1. VO (Pmmn): r²SCAN minimum optical vibrational frequency 190 1/cm
2. Gd₂Mo₄O₁₅ (P1̄): r²SCAN+U minimum optical vibrational frequency 58 1/cm
3. LiBF₄ (Cmcm): r²SCAN+rVV10 minimum optical vibrational frequency 113 1/cm, frequency of the highest optical mode at the Γ point (LO–TO splitting included) 1218 1/cm, total bandwidth of hyperbolic dispersion 431 1/cm, lowest polar transverse optical phonon frequency ω_TO 230 1/cm